| Formula | Symmetry | Case | Method | Result |
|---|---|---|---|---|
| Ba6Pd2Ga | Fmmm | - | r²SCAN+rVV10 | E_above_hull 51 meV per atom; cohesive energy per atom 3.15 eV/atom; density of states at the Fermi level 0.63 per eV per atom; band-structure Sommerfeld coefficient γ_band 13.41 mJ/(mol K²); volumetric mass density 5.08 g cm⁻³ |
| Ru2Y2Ge2C | C2/m | - | r²SCAN | E_above_hull 0.0 meV per atom; cohesive energy per atom 5.93 eV/atom; density of states at the Fermi level 0.50 per eV per atom; band-structure Sommerfeld coefficient γ_band 8.26 mJ/(mol K²); volumetric mass density 7.30 g cm⁻³ |
| TaIrPtNi | Pmmm | - | PBEsol+DMFT | Sommerfeld coefficient γ 2.224 mJ/(mol K²) |
| Ni3W | P63/mmc | same cell size and shape as WIr3 | PBEsol+DMFT | Sommerfeld coefficient γ 9.508 mJ/(mol K²) |
| La4BiNTe | Cmcm | - | r²SCAN+rVV10 | E_above_hull 85 meV per atom; cohesive energy per atom 5.14 eV/atom; density of states at the Fermi level 0.60 per eV per atom; band-structure Sommerfeld coefficient γ_band 9.94 mJ/(mol K²); volumetric mass density 7.31 g cm⁻³; ΔEf with SOC -1.308 eV/atom |
| Cu2Pt3 | P-3m1 | - | r²SCAN | E_above_hull 31 meV per atom; cohesive energy per atom 5.10 eV/atom; density of states at the Fermi level 0.74 per eV per atom; band-structure Sommerfeld coefficient γ_band 8.65 mJ/(mol K²); volumetric mass density 16.9 g cm⁻³; ΔEf with SOC -0.129 eV/atom |
| V3HfP2 | I4mm | - | PBEsol+DMFT | Sommerfeld coefficient γ 15.378 mJ/(mol K²) |
| In4ZnCa | Cmcm | - | r²SCAN | cohesive energy per atom 2.46 eV/atom; density of states at the Fermi level 0.36 per eV per atom; band-structure Sommerfeld coefficient γ_band 5.10 mJ/(mol K²); volumetric mass density 6.37 g cm⁻³ |
| InPdBaGe2 | I4mm | - | r²SCAN | E_above_hull 51 meV per atom; cohesive energy per atom 3.83 eV/atom; density of states at the Fermi level 0.34 per eV per atom; band-structure Sommerfeld coefficient γ_band 3.95 mJ/(mol K²); volumetric mass density 7.07 g cm⁻³ |
| Ag9In4 with zinc occupying 8 out of 16 indium sites | - | - | r²SCAN | relative formation volume -2.89 %; formation energy relative to the pure elements -0.0245 eV/atom; energy relative to competing phases 0.013 eV/atom |
| NiIrF6 | R-3 | - | r²SCAN+U | phonon entropy at 50 K 13.6 J/(mol K); phonon entropy at 100 K 48.8 J/(mol K); phonon entropy at 200 K 121.6 J/(mol K); phonon entropy at 298 K 182.4 J/(mol K); phonon entropy at 600 K 306.4 J/(mol K); phonon entropy at 1000 K 404.8 J/(mol K) |
| AlAg3Sr2Ge4 | P-4m2 | - | r²SCAN | E_above_hull 57 meV per atom; cohesive energy per atom 3.47 eV/atom; density of states at the Fermi level 0.26 per eV per atom; band-structure Sommerfeld coefficient γ_band 6.1 mJ/(mol K²); volumetric mass density 6.32 g cm⁻³ |
| Ca8N4S | F-43m | - | r²SCAN | phonon entropy at 50 K 21 J/(mol K); phonon entropy at 100 K 84 J/(mol K); phonon entropy at 200 K 222 J/(mol K); phonon entropy at 298 K 329 J/(mol K); phonon entropy at 600 K 540 J/(mol K); phonon entropy at 1000 K 702 J/(mol K) |
| Ni2SrF6 | P-31m | - | harmonic phonons (r²SCAN+U, with PBEsol+U's Born charges) | first phononic bandgap edge ratio f_upper/f_lower from r2SCAN+U (1 when there is no gap) 1.04; r2SCAN+U ZPE 48.4 meV per atom; r2SCAN+U vibrational entropy S_vib at 298 K 225.9 J/(mol K); harmonic lattice specific heat at T = 298 K at the r²SCAN+U level 193.5 J/(mol K) |
| Ta3Nb3Pt2 | R32 | - | PBEsol+DMFT | Sommerfeld coefficient γ 26.032 mJ/(mol K²) |
| BiMgBaF | P4/nmm | - | r²SCAN+rVV10 | isochoric heat capacity CV at T = 50 K 38.0 J/(mol K); isochoric heat capacity CV at T = 100 K 68.4 J/(mol K); isochoric heat capacity CV at T = 200 K 89.2 J/(mol K); isochoric heat capacity CV at T = 298 K 94.8 J/(mol K); isochoric heat capacity CV at T = 600 K 98.4 J/(mol K); isochoric heat capacity CV at T = 1000 K 99.2 J/(mol K) |